Simulation summary

When Zr2CB [P-3m1] (in the Zr2CN lattice) is calculated with GGA-PBEsol, the electronic DOS in a window of about ±0.2 eV centered on the Fermi energy is 0.464 states/eV per atom, the average electron speed at the Fermi level is 4.473 10⁵ m/s, the isotropically averaged Drude plasma energy is 4.851 eV, the intraband plasma frequency ωp (E ∥ ab) is 3.818 eV, the c-axis Drude plasma frequency is 6.438 eV and the direction-averaged ρλ is 11.06 10⁻¹⁶ Ω m².